Calculated properties

When Zn2HfO4 (C2/m) (at 300 K) is calculated with r²SCAN, the κ_lat is 12 W/m·K, the monoisotopic lattice thermal conductivity is 13 W/m·K, the κ_L at 100 nm grain size is 6.9 W/m·K, the lattice thermal diffusivity is 4.8 mm²/s, the C_V is 2.57 MJ/(m³ K) and the heat-capacity-weighted mean anharmonic linewidth relative to frequency (%) is 2.2. When VCrO4-III (at a temperature of 300 K) is calculated with r²SCAN+U, the lattice thermal conductivity along the a axis is 29 W/m·K, the lattice thermal conductivity κ_l in the b direction is 26 W/m·K and the κ_ph ∥ c is 29 W/m·K. When SnAl4S7 (Pmn21, no. 31) (at a temperature of 300 K) is calculated with r²SCAN, the lattice thermal conductivity along the a axis is 2.8 W/m·K, the lattice thermal conductivity κ_l in the b direction is 3.4 W/m·K and the κ_ph ∥ c is 4.7 W/m·K. We ran r²SCAN+rVV10 on PdK2As2 (Cmcm, no. 63) (at a temperature of 300 K) and found that its κ_lat is 0.93 W/m·K, its monoisotopic lattice thermal conductivity is 0.93 W/m·K, its κ_L at 100 nm grain size is 0.71 W/m·K, its lattice thermal diffusivity is 0.64 mm²/s, its C_V is 1.46 MJ/(m³ K) and its heat-capacity-weighted mean anharmonic linewidth relative to frequency (%) is 4.3. We ran r²SCAN on Ce2Ac2O7 (Fd-3m) (at 300 K) and found that its κ_lat is 3.0 W/m·K, its monoisotopic lattice thermal conductivity is 3.0 W/m·K, its κ_L at 100 nm grain size is 1.8 W/m·K, its lattice thermal diffusivity is 1.4 mm²/s, its C_V is 2.12 MJ/(m³ K) and its heat-capacity-weighted mean anharmonic linewidth relative to frequency (%) is 3.7. We ran r²SCAN on Al2MgSiN4 (I-42m, no. 121) (at a temperature of 300 K) and found that its lattice thermal conductivity along the a axis is 130 W/m·K, its lattice thermal conductivity κ_l in the b direction is 130 W/m·K and its κ_ph ∥ c is 120 W/m·K. When γ-P3N5 (Imm2, no. 44) (at a temperature of 600 K) is calculated with r²SCAN, the κ_lat is 34 W/m·K, the monoisotopic lattice thermal conductivity is 34 W/m·K, the κ_L at 100 nm grain size is 23 W/m·K, the lattice thermal diffusivity is 9.5 mm²/s, the C_V is 3.55 MJ/(m³ K) and the heat-capacity-weighted mean anharmonic linewidth relative to frequency (%) is 1.2. We ran r²SCAN+rVV10 on WHg2O4 (C2/c, no. 15) (at a temperature of 600 K) and found that its lattice thermal conductivity along the a axis is 1.2 W/m·K, its lattice thermal conductivity κ_l in the b direction is 0.61 W/m·K and its κ_ph ∥ c is 1.4 W/m·K. We ran r²SCAN on KVP2S7 (C2) (at 300 K) and found that its κ_lat is 0.56 W/m·K, its monoisotopic lattice thermal conductivity is 0.56 W/m·K, its κ_L at 100 nm grain size is 0.55 W/m·K, its lattice thermal diffusivity is 0.38 mm²/s, its C_V is 1.47 MJ/(m³ K) and its heat-capacity-weighted mean anharmonic linewidth relative to frequency (%) is 6.2. When In2CdSe4 (I-42m, no. 121) (at a temperature of 300 K) is calculated with r²SCAN+rVV10, the lattice thermal conductivity along the a axis is 4.8 W/m·K, the lattice thermal conductivity κ_l in the b direction is 4.8 W/m·K and the κ_ph ∥ c is 3.3 W/m·K. When SnKAs (P63mc, no. 186) (at a temperature of 600 K) is calculated with r²SCAN+rVV10, the lattice thermal conductivity along the a axis is 1.9 W/m·K, the lattice thermal conductivity κ_l in the b direction is 1.9 W/m·K and the κ_ph ∥ c is 1.0 W/m·K. We ran r²SCAN+rVV10 on ordered Ba0.5Sr0.5S (P4/nmm, no. 129) (at a temperature of 600 K) and found that its κ_lat is 2.5 W/m·K, its monoisotopic lattice thermal conductivity is 2.6 W/m·K, its κ_L at 100 nm grain size is 1.7 W/m·K, its lattice thermal diffusivity is 1.9 mm²/s, its C_V is 1.36 MJ/(m³ K) and its heat-capacity-weighted mean anharmonic linewidth relative to frequency (%) is 4.7. When ordered Ba0.5Ca0.5HPO4 (P21/c, no. 14) (at a temperature of 300 K) is calculated with r²SCAN, the lattice thermal conductivity along the a axis is 1.0 W/m·K, the lattice thermal conductivity κ_l in the b direction is 1.6 W/m·K and the κ_ph ∥ c is 1.2 W/m·K. We ran r²SCAN on RuLi3O4 (P2/c, no. 13) (at a temperature of 300 K) and found that its κ_lat is 3.7 W/m·K, its monoisotopic lattice thermal conductivity is 3.7 W/m·K, its κ_L at 100 nm grain size is 2.9 W/m·K, its lattice thermal diffusivity is 1.0 mm²/s, its C_V is 3.54 MJ/(m³ K) and its heat-capacity-weighted mean anharmonic linewidth relative to frequency (%) is 4.9. We ran r²SCAN+rVV10 on Ba6Te5Se (C2/m, no. 12) (at a temperature of 600 K) and found that its lattice thermal conductivity along the a axis is 2.4 W/m·K, its lattice thermal conductivity κ_l in the b direction is 2.2 W/m·K and its κ_ph ∥ c is 2.4 W/m·K. When AgCoO2 (P63/mmc) (at 600 K) is calculated with r²SCAN+U, the κ_lat is 34 W/m·K, the monoisotopic lattice thermal conductivity is 34 W/m·K, the κ_L at 100 nm grain size is 24 W/m·K, the lattice thermal diffusivity is 9.7 mm²/s, the C_V is 3.48 MJ/(m³ K) and the heat-capacity-weighted mean anharmonic linewidth relative to frequency (%) is 1.0.